{"compound": "LaPtGaN", "space_group": "P4/nmm", "method": "r2SCAN", "enthalpy of formation [eV per atom]": -1.15}
{"compound": "IrTaNbO7", "space_group": "P2_1/c", "method": "r2SCAN+rVV10", "enthalpy of formation [eV per atom]": -2.40}
{"compound": "Sc2SbN", "space_group": "P6_3/mmc", "method": "r2SCAN", "enthalpy of formation [eV per atom]": -1.41}
{"compound": "BaCu5Ga7", "space_group": "Imm2", "method": "r2SCAN", "enthalpy of formation [eV per atom]": -0.15}
{"compound": "Sr2BiBr", "space_group": "I4_1/amd", "method": "r2SCAN+rVV10", "enthalpy of formation [eV per atom]": -1.63}
{"compound": "CdInAlSe3Te", "space_group": "P1", "method": "MACE-MPA-0 (machine-learned potential)", "enthalpy of formation [eV per atom]": -0.64}
{"compound": "LaMnS3", "space_group": "Pnma", "method": "r2SCAN", "enthalpy of formation [eV per atom]": -1.70}
{"compound": "CsAgPo", "space_group": "P4/nmm", "method": "HSE06", "enthalpy of formation [eV per atom]": -0.63}
{"compound": "CaAtBr", "space_group": "C2/m", "method": "r2SCAN+rVV10", "enthalpy of formation [eV per atom]": -1.93}
{"compound": "GeAs2STe3", "space_group": "R3m", "method": "r2SCAN", "remark": "doubtful: it includes the strain energy of another functional's geometry", "enthalpy of formation [eV per atom]": -0.02}
{"compound": "MnOF", "space_group": "Pm", "method": "r2SCAN+U", "enthalpy of formation [eV per atom]": -2.36}
{"compound": "Y2ScAgO", "space_group": "P4/mmm", "method": "r2SCAN", "enthalpy of formation [eV per atom]": -1.36}
{"compound": "FeScRuO5", "space_group": "P2/m", "method": "r2SCAN+U", "enthalpy of formation [eV per atom]": -2.18}
{"compound": "IrO3 (iridium trioxide)", "space_group": "R-3c", "method": "PBEsol", "enthalpy of formation [eV per atom]": -0.64}
{"compound": "V2CoPd", "space_group": "P4/mmm", "method": "SevenNet-l3i5 (machine-learned potential)", "enthalpy of formation [eV per atom]": -0.19}
{"compound": "B2 CaCd", "method": "r2SCAN+rVV10", "enthalpy of formation [eV per atom]": -0.36}